Ca2SrO3 (space group Immm, No. 71) was studied in hybrid DFT (HSE06), where its minimum vertical separation between the two lowest conduction bands near the CBM (HSE06, up to 5 eV) equals 1.00 eV. SnIn2Sr2S7 (space group P21/m, No. 11) was studied in hybrid DFT (HSE06), where its minimum vertical separation between the two lowest conduction bands near the CBM (HSE06, up to 5 eV) equals 0.00 eV.